First-principles data

## Sr2TaVO6 in I4/m
r2SCAN+U results
conventional cell volume: 249.0 Å³
number of formula units Z: 2

## beta-quartz GeO2
PBEsol results
volume of the conventional unit cell (9 atoms): 150.5 Å³

## LaCoGe3 in I4mm
r2SCAN results
unit cell volume (10 atoms): 185.8 Å³

## Hf3S2SeTe3 in R3
rVV10 results
unit cell volume (hexagonal axes): 744.1 Å³
number of atoms in the cell: 27

## Co5Mo3 in P4/mmm
SevenNet-l3i5 (machine-learned potential) results
remark: not the ground state; doubtful: it relaxed to a cell whose proportions differ from the given one's by over 8%
unit cell volume: 101.9 Å³
number of formula units Z: 1

## A15 Mo3Si in Pm-3n
r2SCAN results
volume of the conventional unit cell (8 atoms): 116.6 Å³
volume per atom: 14.57 Å³

## GeBi2SeTe3 in Imm2
PET-MAD-S 1.6 (machine-learned potential) results
cell volume: 467.1 Å³
number of atoms in the cell: 14

## ordered Ta0.5Nb0.5As2 in P1
r2SCAN results
unit-cell volume (6 atoms): 108.8 Å³
volume per atom: 18.14 Å³

## Ba2Mg14Pd3 in R-3m
r2SCAN results
conventional cell volume (hexagonal axes, 57 atoms): 1324 Å³

## Sr2CeMgS5 in Cmc21
r2SCAN results
volume of the unit cell (Z = 4): 884.9 Å³

## InSbSeTe2 in Cm
r2SCAN+D3(BJ) results
cell volume V: 601.0 Å³
number of atoms in the cell: 20

## La3Si3Sb in Cmcm
r2SCAN results
cell volume: 3780 Å³
number of atoms in the cell: 140
volume per atom: 27.00 Å³

## Sb in I41/amd
PBEsol results
unit cell volume: 112.8 Å³
number of atoms in the cell: 4

## β-Mo2N
r2SCAN results
unit cell volume (12 atoms): 143.4 Å³

## Cd3ZnS3Se in P3m1
LDA results
conventional cell volume: 185.3 Å³
number of atoms in the cell: 8
volume per atom: 23.16 Å³

## EuNiSi3 in I4mm
PBE results
volume of the unit cell: 164.7 Å³
number of formula units Z: 2